Simulation summary

SevenNet-l3i5 (machine-learned potential) predicts that Ag3Cu2NiSn2 (R3m) has a conventional cell volume (hexagonal axes) of 403.8 Å³, a number of atoms in the cell of 24 and a volume per atom of 16.82 Å³.
LDA predicts that Si3CSn2 (P3m1) has a conventional cell volume of 119.8 Å³ and a number of formula units Z of 1.
PBE predicts that Ge3Si2C3 (Amm2) has a conventional cell volume of 234.9 Å³, a number of formula units Z of 2 and a volume per atom of 14.68 Å³.
PET-OMAD-S (machine-learned potential) predicts that MoGaSb (I4mm) has a conventional cell volume (6 atoms) of 101.6 Å³.
r2SCAN predicts that Ga2AlAs3 (C2) has a conventional cell volume (24 atoms) of 547.2 Å³ and a volume per atom of 22.80 Å³.
r2SCAN gives Cd3Zn3Te4Se2 (Cm) a conventional cell volume (24 atoms) of 711.9 Å³ and a volume per atom of 29.66 Å³.
r2SCAN+U gives calcium manganate (R-3) a conventional cell volume (hexagonal axes, 30 atoms) of 345.9 Å³ and a volume per atom of 11.53 Å³.
r2SCAN+SOC predicts that SnGe3Si6 (R3m) has a conventional cell volume (hexagonal axes) of 666.8 Å³, a number of formula units Z of 3 and a volume per atom of 22.23 Å³.
PET-OMat-S (machine-learned potential) gives MnSn3Te4 (Pm-3m) a conventional cell volume of 247.7 Å³ and a number of atoms in the cell of 8.
PET-OMat-S (machine-learned potential) gives HfTaFe2Ga10 (I4/mmm) a conventional cell volume of 447.1 Å³ and a number of atoms in the cell of 28.
r2SCAN+SOC predicts that Cd2SnS2Te (P3m1) has a conventional cell volume of 144.8 Å³, a number of atoms in the cell of 6 and a volume per atom of 24.14 Å³.
LDA predicts that WRu2Ni (P4/mmm) has a conventional cell volume (4 atoms) of 51.37 Å³ and a volume per atom of 12.84 Å³.